At the r²SCAN level, the 151Eu Mössbauer spectrum of Ra2EuWO6 (space group Fm-3m) shows an isomer shift against EuF3 (Eu) of -7.3 mm/s.